ordered Mg0.2Cd0.8O (I-4) by GW (G₀W₀@r²SCAN) → Z(VBM) 0.70, QP renormalization factor Z_CBM 0.78, calculated band gap in the presence of spin-orbit coupling 1.65 eV, calculated E_g^dir (with SOC) 1.65 eV
NaCuTe (P4/nmm) by GW (G₀W₀@r²SCAN) → Z(VBM) 0.74, QP renormalization factor Z_CBM 0.80